| Crystal | Symmetry | Functional | Result |
|---|---|---|---|
| Dy₂ZrS₅ | Pnma | r2SCAN meta-GGA | shear modulus 49.2 GPa; Young's modulus 125 GPa; Poisson ratio 0.27; density 5.90 g/cm³; hydrostatic bulk modulus 91.3 GPa; universal anisotropy index 0.10 |
| TaVMo2 | Cmmm | HISS | volume 15 Å³ per atom |